First-principles data

At the PET-OMat-S (machine-learned potential) level, LiAlTe2 (space group I-42d) shows a volume of the conventional unit cell (Z = 4) of 490.5 Å³ and a volume per atom of 30.66 Å³.
According to r2SCAN, Hg₃Al₂C (space group P6₃/mmc, #194) has a volume of the conventional unit cell of 202.2 Å³, a number of atoms in the cell of 12 and a volume per atom of 16.85 Å³.
At the SOGGA11 level, CrVHfN₃ (space group P3m1, #156) shows a volume of the conventional unit cell (6 atoms) of 58.68 Å³ and a volume per atom of 9.779 Å³.
At the PBEsol level, ordered In₀.₅Al₀.₅As₀.₅Sb₀.₅ (space group Pm, #6) shows a volume of the conventional unit cell of 228.5 Å³, a number of atoms in the cell of 8 and a volume per atom of 28.56 Å³.